Calculated properties

## Ba<sub>3</sub>Zr<sub>2</sub>O<sub>7</sub> (I4/mmm)
SCAN results
magnetic moment: 0.00 μB per formula unit

## Pd<sub>6</sub>PbBi (P4/mmm)
r2SCAN results
magnetic moment: 0.00 μB per formula unit

## Pd<sub>3</sub>Bi<sub>2</sub>Te<sub>2</sub> (C2/m)
r2SCAN results
magnetic moment: 0.00 μB per formula unit

## pyrochlore Sm<sub>2</sub>Ti<sub>2</sub>O<sub>7</sub>
PBEsol results
remark: 4f moments left out
magnetic moment: 0.00 μB per formula unit

## TiCr2MnO8 (Cm)
PBEsol results
remark: another spin order may be lower
magnetic moment: 7.00 μB per formula unit

## K<sub>2</sub>GdAlSe<sub>4</sub> (I-42m)
r2SCAN+rVV10 results
magnetic moment: 7.00 μB per formula unit

## CuO (P4<sub>2</sub>/m)
r2SCAN results
magnetic moment: 0.5 μB per formula unit

## Ba<sub>8</sub>Zr<sub>3</sub>Ta<sub>4</sub>O<sub>24</sub> (P-3m1)
r2SCAN results
magnetic moment: 0.00 μB per formula unit

## MoMnIr<sub>6</sub> (P4/mmm)
r2SCAN results
magnetic moment: 3.6 μB per formula unit

## Lu<sub>2</sub>ZrO<sub>5</sub> (Cmcm)
r2SCAN results
magnetic moment: 0.00 μB per formula unit

## Fe3CoPtNi7 (Pmmm)
HSE12s results
remark: another spin order may be lower
magnetic moment: 18.53 μB per formula unit

## Zr<sub>2</sub>In<sub>2</sub>Si<sub>3</sub>Te (Pmmm)
r2SCAN+rVV10 results
magnetic moment: 0.00 μB per formula unit

## Nd<sub>2</sub>MnPtO<sub>6</sub> (P2<sub>1</sub>/c)
r2SCAN+U results
remark: 4f moments left out
magnetic moment: 0.00 μB per formula unit

## fergusonite SmNbO<sub>4</sub>
r2SCAN+rVV10 results
remark: 4f moments left out
magnetic moment: 0.00 μB per formula unit

## Fe<sub>3</sub>InO<sub>6</sub> (R3)
PBE results
remark: another spin order may be lower
magnetic moment: 5.0 μB per formula unit

## Li<sub>3</sub>AlF<sub>6</sub> (C2/m)
r2SCAN0 results
magnetic moment: 0.00 μB per formula unit